Q: What does r2SCAN meta-GGA give for Ca5MgTe4S2 (C2/m)?
A: The cell volume V is 686.3 Å³ and the number of atoms in the cell is 24.

Q: What does optB88-vdW give for ordered Cs0.5Rb0.5SrSb (P4mm)?
A: The cell volume V is 283.8 Å³ and the number of atoms in the cell is 6.

Q: What does PET-MAD-S 1.6 (machine-learned potential) give for CaPdAlGe (R3m)?
A: The cell volume V (hexagonal axes, 12 atoms) is 249.1 Å³.

Q: What does r2SCAN meta-GGA give for Mo2GaC MAX phase?
A: The cell volume V (Z = 2) is 106.2 Å³.

Task: estimate the r2SCAN meta-GGA result for Hf2ZrC2 (R-3m).
Answer: cell volume V (hexagonal axes) 228.0 Å³ and number of formula units Z 3

Task: estimate the r2SCAN meta-GGA result for CaNi4Zn8 (I4/mmm).
Answer: cell volume V (Z = 2) 359.3 Å³

Task: estimate the r2SCAN meta-GGA result for Ni26Pt5AuSnGe30B (Pm).
Answer: cell volume V 891.5 Å³ and number of atoms in the cell 64

Q: What does PET-OMAD-S+D3(BJ) (machine-learned potential) give for ordered AgGaTe0.5S1.5 (C2)?
A: The cell volume V (16 atoms) is 354.1 Å³.